Compound & Space group & Theory & Remark & Result \\
\hline
Ba1 O6 Pb1 Zr2 & I$\bar{4}$2m, tetragonal & MACE-MPA-0 (machine-learned potential) & - & conventional cell volume 300.1 Å³; number of atoms in the cell 20 \\
Cd1 Li1 P1 S4 & I$\bar{4}$, tetragonal & r2SCAN meta-GGA & - & conventional cell volume (14 atoms) 329.3 Å³ \\
Be1 Hg1 Mg1 Se3 & Cm, monoclinic & DFT (PBEsol) & - & conventional cell volume (Z = 2) 281.3 Å³ \\
Co2 Cu1 Pd2 & I4mm, tetragonal & r2SCAN meta-GGA & - & conventional cell volume (Z = 2) 127.0 Å³ \\
HfWC2 & R-3m & r2SCAN meta-GGA & - & conventional cell volume (hexagonal axes) 135.0 Å³; number of formula units Z 3 \\
Al1 Co1 Li2 O4 & P$\bar{3}$m1, trigonal & r2SCAN meta-GGA & - & conventional cell volume 65.44 Å³; number of atoms in the cell 8 \\
Bi1 Cs1 O2 & C2/c, monoclinic & r2SCAN meta-GGA & - & conventional cell volume (16 atoms) 393.1 Å³; volume per atom 24.57 Å³ \\
Ta2Nb2AsSb3 & Pmm2 & DFT (PBEsol) & - & conventional cell volume 158.6 Å³; number of atoms in the cell 8; volume per atom 19.83 Å³ \\
enargite Cu$_3$AsS$_4$ & - & DFT (PBEsol) & - & conventional cell volume (Z = 2) 284.0 Å³; volume per atom 17.75 Å³ \\
Ag1 As1 Bi1 I1 & Pmc2$_1$, orthorhombic & DFT (PBEsol) & - & conventional cell volume 233.9 Å³; number of formula units Z 2 \\
B2 RuAl & Pm-3m & vdW-DF3-opt2 & - & conventional cell volume (Z = 1) 26.69 Å³ \\
B2 FeRh & Pm$\bar{3}$m, cubic & DFT (PBEsol) & - & conventional cell volume (2 atoms) 26.32 Å³ \\
N2 Ta1 Ti1 & P4/mmm, tetragonal & r2SCAN meta-GGA & - & conventional cell volume 40.36 Å³; number of formula units Z 1 \\
Bi2 Pb1 S4 & R$\bar{3}$m, rhombohedral & r2SCAN meta-GGA & - & conventional cell volume (hexagonal axes, Z = 3) 568.9 Å³ \\
Ni2As & Cmc21 & r2SCAN meta-GGA & - & conventional cell volume (Z = 8) 292.8 Å³ \\
Co2 Fe1 Mn1 & F$\bar{4}$3m, cubic & r2SCAN meta-GGA & - & conventional cell volume 186.1 Å³; number of formula units Z 4 \\
Na & I4/mmm, tetragonal & PET-OMAD-S (machine-learned potential) & - & conventional cell volume (2 atoms) 72.48 Å³; volume per atom 36.24 Å³ \\
Ba2 O5 Sc2 & Ima2, orthorhombic & r2SCAN meta-GGA & - & conventional cell volume (Z = 4) 586.8 Å³; volume per atom 16.30 Å³ \\
FeCoAl2As2 & R-3m & MACE-MPA-0 (machine-learned potential) & - & conventional cell volume (hexagonal axes, Z = 3) 271.1 Å³ \\
La5As4O & I4 & r2SCAN+rVV10 & - & conventional cell volume (Z = 2) 547.6 Å³; volume per atom 27.38 Å³ \\
Cl3 V1 & R$\bar{3}$, rhombohedral & r2SCAN+rVV10 & - & conventional cell volume (hexagonal axes) 551.3 Å³; number of formula units Z 6 \\
Br3 I1 In2 K1 Na1 & Pm, monoclinic & DFT (PBEsol) & - & conventional cell volume 274.3 Å³; number of atoms in the cell 8 \\
Mo1 Ti1 & Cmmm, orthorhombic & EAM (force field) & doubtful: it relaxed to a cell whose proportions differ from the given one's by over 8% & conventional cell volume 66.07 Å³; number of atoms in the cell 4 \\
Cu23 Se32 Ta8 Tl1 & P$\bar{4}$2m, tetragonal & r2SCANh & - & conventional cell volume (Z = 1) 1526 Å³ \\